RPBE gives the (110) surface plane of B2 FeCo (Pm$\bar{3}$m) (slab: large) an adsorption energy of O by RPBE of -0.427 eV.